Simulation summary

Compound  Space group  Method  Result
triclinic C10H8N2O4S  P-1  r2SCAN+rVV10  elastic constant (C45) 6.4 GPa; elastic constant (C46) -1.0 GPa; elastic constant (C56) 0.7 GPa
tetragonal Sr4Sb2O  I4mm  PBEsol  lowest optical phonon at the zone centre (negative if imaginary) 67.75 cm⁻¹